{"formula": "alpha-Al2O3", "case": "V_Al–F_O", "xc": "HSE06", "total magnetic moment in charge state 0 [Bohr magnetons]": 2, "total magnetic moment in charge state -1 [Bohr magnetons]": 1, "total magnetic moment in charge state -2 [Bohr magnetons]": 0}
{"formula": "C", "sg": "Fd-3m", "case": "S_C–P_C", "xc": "HSE06", "remark": "P_C–S_C(+3) may not be converged", "total magnetic moment in charge state +3 [Bohr magnetons]": 0}
{"formula": "ZnO (zinc oxide)", "case": "Sn_Zn–Si_Zn", "xc": "HSE06", "total magnetic moment in charge state +2 [Bohr magnetons]": 0}
{"formula": "monoclinic HfO2", "sg": "P2_1/c", "case": "Sn_Hf–Mg_Hf", "xc": "HSE06", "remark": "the host may rearrange around Mg_Hf–Sn_Hf(+1); a lower state of Mg_Hf–Sn_Hf(+1) may be missing", "total magnetic moment in charge state +1 [Bohr magnetons]": 1}